DFT results

* beta-B2O3, Cl replacing O, 4a site (0, 0.25, 0.93), most favorable growth conditions for the defect: r2SCAN with HSE06 band edges (remark: further charges may be stable) formation energy (EF = Eg/2) 3.49 eV
* Fe3 Se4 (#12): r2SCAN + SOC magnetocrystalline anisotropy coefficient 0.65 MJ/m³, magnetocrystalline anisotropy energy 0.19 meV per magnetic atom
* Fm-3m Ni(100) on Fm-3m MgS(100): r2SCAN+rVV10 (remark: this method failed a lab check: work of separation) work of separation per unit area 1.53 J m⁻²
* Co2 Cu1 Ge1 Sn1 (#51): DFT-r2SCAN ρλ along the worst axis 26.6 ×10⁻¹⁶ Ω m², degree of spin polarization of the current 20 %
* Cs1 O4 Rb2 Re1 (#82): GW (G₀W₀@r2SCAN) calculated Eg 4.4 eV
* Pd1 Pt5 Ta4 (#38): r2SCAN+SOC heat of formation -0.6 eV per atom
* B8 Ta3 V1 (#191): DFT-r2SCAN (remark: metallic, and in good metals electrons carry most of the heat) ratio of bulk modulus to shear modulus 1.34, longitudinal sound velocity 7.35 km s⁻¹, sound velocity vT (shear mode) 4.49 km s⁻¹, vm 4.96 km s⁻¹, θ_Debye 716 K, glass limit of κ_lat 2.1 W m-1 K-1
* NiPdGa (Pnma): DFT-r2SCAN unscreened plasma frequency 4.08 eV, root mean square (RMS) electron velocity on the Fermi surface 4.06 ×10⁵ m/s, ρ·λ 13.1 ×10⁻¹⁶ Ω m², min. plasma freq. 2.91 eV, maximum plasma energy ħω_p 4.95 eV, resistivity × MFP along the best axis 10.1 ×10⁻¹⁶ Ω m²